DFT results

| Compound | Space group | Theory | Result |
|---|---|---|---|
| calcium nitride | P3̄m1 | PBEsol | volume of the unit cell 84.28 Å³; number of formula units Z 1; volume per atom 16.86 Å³ |
| perite PbBiO₂Cl | - | optB88-vdW | volume of the conventional unit cell (20 atoms) 399.2 Å³; volume per atom 19.96 Å³ |
| LiMg₂Ga intermetallic | Fm3̄m | r²SCAN | cell volume V 288.6 Å³; number of formula units Z 4 |
| K3P | P63/mmc | PBEsol | conventional cell volume 274.3 Å³; number of atoms in the cell 8; volume per atom 34.29 Å³ |
| CaV2O6 | C2/m | r²SCAN+D4 | cell volume V 258.7 Å³; number of atoms in the cell 18 |
| PbTaSe2 | P-6m2 | revPBE+D3 | unit cell volume (4 atoms) 93.60 Å³ |
| Ra2GeO4 | Pbam | r²SCAN | unit cell volume 1021 Å³; number of formula units Z 8 |
| cobalt platinum palladium silicide (CoPt₂PdSi₄) | Pm | LDA | unit-cell volume (Z = 1) 109.6 Å³; volume per atom 13.70 Å³ |
| CoNiAl₂ intermetallic | Pmm2 | PET-MAD-S 1.6 (machine-learned potential) | cell volume V (4 atoms) 48.09 Å³; volume per atom 12.02 Å³ |
| C15 ZrZn2 | Fd-3m | PBE | unit cell volume 404.4 Å³; number of formula units Z 8 |
| Mg₂Sb₂O₇ | C2/m | MACE-MPA-0 (machine-learned potential) | conventional cell volume 311.1 Å³; number of formula units Z 2 |
| tantalum molybdenum tungsten carbide (Ta₂MoWC₂) | P3m1 | r²SCAN | conventional cell volume (6 atoms) 78.76 Å³ |
| cesium lanthanum zinc telluride (CsLaZnTe₃) | Cmcm | r²SCAN | volume of the unit cell 954.0 Å³; number of atoms in the cell 24; volume per atom 39.75 Å³ |
| In | Im-3m | PBEsol | cell volume V 51.04 Å³; number of atoms in the cell 2 |
| LuAuSn | F-43m | PBEsol+SOC | conventional cell volume (Z = 4) 280.7 Å³ |
| rock-salt RbBr | Fm-3m | PBE+SOC | unit cell volume 345.1 Å³; number of atoms in the cell 8; volume per atom 43.13 Å³ |